formula & symmetry & method & result \\
\hline
Rb(H2SeO3)(HSeO3) & P212121 & r2SCAN+D4 & unit cell volume 647.0 Å³; number of formula units Z 4 \\
CuSr$_2$CBr & P4/mmm & PET-OMAD-S (machine-learned potential) & unit cell volume 111.2 Å³; number of atoms in the cell 5 \\
NaSi2N3 & Cmc21 & PET-OMat-S (machine-learned potential) & cell volume (Z = 4) 258.8 Å³; volume per atom 10.78 Å³ \\
IrFe$_5$ & C2/m & PET-OMat-S (machine-learned potential) & volume of the unit cell 140.9 Å³; number of formula units Z 2 \\
Sc$_2$Ru$_3$Sn & Cmmm & r2SCAN+SOC & unit cell volume (12 atoms) 195.2 Å³; volume per atom 16.27 Å³ \\
SrCaLaBiO$_6$ & Pc & r2SCAN meta-GGA & volume of the conventional unit cell (20 atoms) 298.0 Å³; volume per atom 14.90 Å³ \\
Ba$_2$ZrFeO$_6$ & Fm$\bar{3}$m & r2SCAN meta-GGA & unit cell volume (40 atoms) 537.4 Å³ \\
CdScAu2Si2 & P-6m2 & DFT (PBEsol) & unit cell volume (6 atoms) 105.5 Å³ \\